Simulation summary

When rhombohedral Ir$_9$LaSr$_2$ (R$\bar{3}$m) is calculated with r²SCAN, the plasma frequency is 3.01 eV, the rms Fermi velocity is 2.89 ×10⁵ m/s, the resistivity times mean free path is 17.0 ×10⁻¹⁶ Ω m², the lowest plasma frequency is 2.64 eV, the highest plasma frequency is 3.17 eV and the resistivity times mean free path along best axis is 15.3 ×10⁻¹⁶ Ω m².
We ran r²SCAN+rVV10 on monoclinic NpScTl$_2$Se$_4$ (P2/m) and found that its energy above hull is 20 meV/atom, its cohesive energy is 4.47 eV/atom, its density is 7.50 g/cm³ and its formation energy with spin-orbit coupling is -1.314 eV/atom.
When Pb3In2Br8 (C2/m) is calculated with r²SCAN+rVV10, the hole mass (at 20° from the normal to the ab plane) is 0.41 m_e, the hole mass (along b) is 2.8 m_e and the hole mass (along [10−1]) is 3.7 m_e.
We ran r²SCAN on Ca2RhGa (P21/m) and found that its unscreened plasma energy of free electrons is 3.55 eV, its least unscreened plasma energy over polarisations is 2.04 eV, its lowest plasmon is 7.66 eV, its plasmonic quality −ε1/ε2 at 633 nm is 0.18, its sunlight absorbed by an opaque piece is 43 % and its daylight through a 10 nm film is 33 %.
We ran r²SCAN on tetragonal AlZn$_3$Sr$_2$Ge$_4$ (P$\bar{4}$m2) and found that its resistivity times mean free path along worst axis is 331 ×10⁻¹⁶ Ω m².
We ran r²SCAN on orthorhombic CrVTi (Cmcm) and found that its mean Bader charge (Ti) is 0.95 e, its mean Bader charge (V) is 0.03 e and its mean Bader charge (Cr) is -0.98 e.
We ran r²SCAN on trigonal AlGa$_2$NP$_2$ (P3m1) (remark: without LO-TO splitting) and found that its top optical phonon is 696 cm⁻¹.
We ran r²SCAN + spin-orbit coupling on electrons in orthorhombic CuY$_2$RbS$_4$ (Cmcm) and found that its Seebeck coefficient at 600 K (doping 1e+18 per cm³) is -576 μV/K, its Seebeck coefficient at 600 K (doping 1e+19 per cm³) is -379 μV/K, its Seebeck coefficient at 600 K (doping 1e+20 per cm³) is -192 μV/K and its Seebeck coefficient at 600 K (doping 1e+21 per cm³) is -51 μV/K.
When monoclinic Cd$_4$KRbCs$_2$Sb$_4$ (C2/m) (at 4 GPa) is calculated with GGA-PBEsol, the volume is 31.6 Å³ per atom.
When tetragonal Al$_2$InN$_3$ (I$\bar{4}$m2) (+3% uniaxial strain along [110]) is calculated with GGA-PBEsol, the lowest optical phonon at the zone centre (negative if imaginary) is 159.5 cm⁻¹, the mean lattice thermal conductivity at 300 K is 82.96 W/(m K), the lattice thermal conductivity across the c axis at 300 K is 100.9 W/(m K) and the mean lattice thermal conductivity at 300 K with a single isotope of each element is 83.44 W/(m K).
We ran r²SCAN with HSE06 band edges on an O vacancy in monoclinic MgTeO$_4$ (P2/c) (site 4g at 0.24 0.12 0.59) (remark: further charges may be stable) and found that its emission width at 300 K (electron capture at charge +1) is 0.68 eV.
We ran r²SCAN on monoclinic Sc$_2$S$_3$ (C2/m) and found that its electron mass (at 34° from the normal to the bc plane) is 0.39 m_e, its electron mass (along b) is 0.44 m_e and its electron mass (at 34° from c) is 0.84 m_e.